## amorphous Hf0.6Sc0.4O1.8 on 4H-SiC
r2SCAN with hybrid band edges results
remark: a learned potential made the glass; this method failed a lab check: barrier for electrons
CBO (Hf0.6Sc0.4O1.8 minus 4H-SiC): 0.652 eV

## LaH2 on AlGaN2(000-1)
r2SCAN with HSE06 band edges results
remark: this method failed its lab check
Schottky barrier height for electrons: 1.55 eV
Schottky barrier height for holes: 2.63 eV

## Zr2Ni(110) [I4/mcm] on Ga4GeO8(20-1) [C2/m]
r2SCAN+rVV10 with HSE06 band edges results
remark: this method failed a lab check: a barrier's change between two metals on one substrate
Schottky barrier height for electrons: 0.49 eV
Schottky barrier height for holes: 3.76 eV

## Pt/CdZnTe2(001) Schottky junction
r2SCAN with HSE06 band edges results
remark: this method failed a lab check: a barrier's change between two contacts on one III–V crystal; this method failed a lab check: a barrier's change between two nitrides or other such compounds on Si or Ge
Schottky barrier height for electrons: 0.487 eV
Schottky barrier height for holes: 0.990 eV

## V3B4(001) [Immm] on SnF3(100) [Fm-3m]
r2SCAN+rVV10 with HSE06 band edges results
remark: this method failed a lab check: a barrier's change between two metals on one substrate
Schottky barrier height for electrons: 0.35 eV
Schottky barrier height for holes: 3.62 eV

## Au(110) [Fm-3m] on Sr2In2O5(100) [Ima2], fit 2
r2SCAN+rVV10 with HSE06 band edges results
remark: this method failed a lab check: a barrier's change between two metals on one substrate
Schottky barrier height for electrons: 1.71 eV
Schottky barrier height for holes: 0.588 eV

## TaCr2/AlP(110) Schottky junction
r2SCAN with HSE06 band edges results
remark: this method failed its lab check
Schottky barrier height for electrons: 0.46 eV
Schottky barrier height for holes: 1.80 eV

## Pm-3m LaPb3(100) on I4/mmm Ba2HfS4(001)
r2SCAN+rVV10 with HSE06 band edges results
remark: this method failed a lab check: a barrier's change between two metals on one substrate
Schottky barrier height for electrons: -0.68 eV
Schottky barrier height for holes: 2.30 eV